DFT results

## Al(001) on AlF3(10−10) (rhombohedral trifluoride structure)
r²SCAN+rVV10 results
interfacial distance: 2.85 Å

## Ag(111) deposited on KBr(110) (rock salt structure)
r²SCAN+rVV10 results
interfacial distance: 2.90 Å

## Ni(111) deposited on YF$_3$(111) (β-YF3 structure)
r²SCAN+rVV10 results
interfacial distance: 1.93 Å

## In(101) deposited on KTaO$_3$(110) (cubic perovskite structure)
r²SCAN+rVV10 results
interfacial distance: 2.41 Å

## In(101) deposited on MgAl$_2$O$_4$(001) (spinel structure)
r²SCAN+rVV10 results
interfacial distance: 2.92 Å